| formula | space group | functional | result |
|---|---|---|---|
| Ag4GaAl2 | P3m1 | DFT (r2SCAN) | mean Bader basin volume V_Bader of Ag 18.8 Å³; mean Bader basin volume V_Bader of Ga 16.0 Å³; mean Bader basin volume V_Bader of Al 12.8 Å³ |
| Ca4LaPd2 | P2_1/m | DFT (r2SCAN) | mean Bader basin volume V_Bader of Ca 20.0 Å³; mean Bader basin volume V_Bader of La 33.4 Å³; mean Bader basin volume V_Bader of Pd 48.4 Å³ |
| InTeSe3 | P2_1/m | r2SCAN+rVV10 | mean Bader basin volume V_Bader of In 16.9 Å³; mean Bader basin volume V_Bader of Te 27.8 Å³; mean Bader basin volume V_Bader of Se 31.5 Å³ |
| Ir3Te2Se6 | R-3 | DFT (r2SCAN) | mean Bader basin volume V_Bader of Ir 18.3 Å³; mean Bader basin volume V_Bader of Te 22.5 Å³; mean Bader basin volume V_Bader of Se 23.0 Å³ |
| Ca2Zn2Ga | Immm | DFT (r2SCAN) | mean Bader basin volume V_Bader of Ca 15.6 Å³; mean Bader basin volume V_Bader of Zn 25.1 Å³; mean Bader basin volume V_Bader of Ga 29.8 Å³ |
| SrV3O7 | Pnma | r2SCAN+U | mean Bader basin volume V_Bader of Sr 17.1 Å³; mean Bader basin volume V_Bader of V 8.1 Å³; mean Bader basin volume V_Bader of O 15.7 Å³ |
| SrPt2S3 | P41212 | DFT (r2SCAN) | mean Bader basin volume V_Bader of Sr 21.3 Å³; mean Bader basin volume V_Bader of Pt 22.8 Å³; mean Bader basin volume V_Bader of S 23.9 Å³ |
| LiAgThTe3 | Cmcm | r2SCAN+rVV10 | mean Bader basin volume V_Bader of Li 5.0 Å³; mean Bader basin volume V_Bader of Ag 22.1 Å³; mean Bader basin volume V_Bader of Th 23.4 Å³; mean Bader basin volume V_Bader of Te 43.3 Å³ |
| Ag5AuF4 | Cm | DFT (r2SCAN) | mean Bader basin volume V_Bader of Ag 17.9 Å³; mean Bader basin volume V_Bader of Au 21.4 Å³; mean Bader basin volume V_Bader of F 12.6 Å³ |
| TiNi4Zn3 | Pmma | DFT (r2SCAN) | mean Bader basin volume V_Bader of Ti 9.4 Å³; mean Bader basin volume V_Bader of Ni 12.9 Å³; mean Bader basin volume V_Bader of Zn 11.6 Å³ |
| Mg3Zn4Al2 | C2/m | DFT (r2SCAN) | mean Bader basin volume V_Bader of Mg 6.4 Å³; mean Bader basin volume V_Bader of Zn 24.3 Å³; mean Bader basin volume V_Bader of Al 19.6 Å³ |
| Ca9Sn3O2 | P-3m1 | DFT (r2SCAN) | mean Bader basin volume V_Bader of Ca 15.4 Å³; mean Bader basin volume V_Bader of Sn 55.3 Å³; mean Bader basin volume V_Bader of O 16.2 Å³ |
| SrNi5Sb2 | Immm | DFT (r2SCAN) | mean Bader basin volume V_Bader of Sr 17.4 Å³; mean Bader basin volume V_Bader of Ni 14.2 Å³; mean Bader basin volume V_Bader of Sb 22.4 Å³ |
| C14H15ClN4O | P-1 | r2SCAN+rVV10 | mean Bader basin volume V_Bader of C 9.3 Å³; mean Bader basin volume V_Bader of H 6.0 Å³; mean Bader basin volume V_Bader of O 17.5 Å³; mean Bader basin volume V_Bader of N 14.0 Å³; mean Bader basin volume V_Bader of Cl 30.1 Å³ |
| Mg2AlGe | P21/m | DFT (r2SCAN) | mean Bader basin volume V_Bader of Mg 7.0 Å³; mean Bader basin volume V_Bader of Al 24.3 Å³; mean Bader basin volume V_Bader of Ge 38.8 Å³ |
| Mg2ZnTeO6 | R3 | DFT (r2SCAN) | mean Bader basin volume V_Bader of Mg 4.7 Å³; mean Bader basin volume V_Bader of Zn 9.3 Å³; mean Bader basin volume V_Bader of Te 8.6 Å³; mean Bader basin volume V_Bader of O 13.3 Å³ |